Calculated properties

Task: estimate the rSCAN result for the neutral Be vacancy (site 1 of 2) in C14 Be2W (supercell of 36 atoms, under tungsten-rich conditions) (remark: doubtful: it includes the strain energy of another functional's geometry).
Answer: ΔEf 2.5 eV

Task: estimate the r2SCAN result for a neutral O vacancy in Sr3Al3TaSi2O14 (P321) (site 2d at 1/3 2/3 0.79, O-rich).
Answer: ΔEf 5.9 eV